DFT results

At the r²SCAN level, Y3IrGe3 (space group C2/m, #12) shows a 4p orbital population per Ge atom (occupied states) of 3.0 and an occupied Ge 4p band center relative to the Fermi level of -2.99 eV.
According to r²SCAN, CeRuH4 (space group Cmcm) has a 5d orbital population per Ce atom (occupied states) of 1.8, an occupied Ce 5d band center relative to the Fermi level of -4.69 eV, a 4f orbital population per Ce atom (occupied states) of 1.2, an occupied Ce 4f band center relative to the Fermi level of -0.66 eV, a 4d orbital population per Ru atom (occupied states) of 7.5 and an occupied Ru 4d band center relative to the Fermi level of -3.03 eV.
At the r²SCAN level, Pu4Sn3O4 (space group I4/mmm) shows a 6d orbital population per Pu atom (occupied states) of 1.6, an occupied Pu 6d band center relative to the Fermi level of -4.45 eV, a 5f orbital population per Pu atom (occupied states) of 5.2, an occupied Pu 5f band center relative to the Fermi level of -1.27 eV, a 5s orbital population per Sn atom (occupied states) of 1.4 and an occupied Sn 5s band center relative to the Fermi level of -6.94 eV.
At the r²SCAN level, CsTm2Cu3Se5 (space group Cmcm, #63) shows a 5p orbital population per Cs atom (occupied states) of 6.0, a band center ε_5p − E_VBM of occupied Cs states of -8.67 eV, a 5d orbital population per Tm atom (occupied states) of 2.0, a 3d orbital population per Cu atom (occupied states) of 9.8, a band center ε_3d − E_VBM of occupied Cu states of -1.94 eV and a 4p orbital population per Se atom (occupied states) of 4.8.